Computed values

compound & symmetry & functional & mean Mg-site bond distance (CN = 4) [Å] \\
\hline
HgMgS$_3$SeZn$_2$ & #8 & HSE & 2.472 \\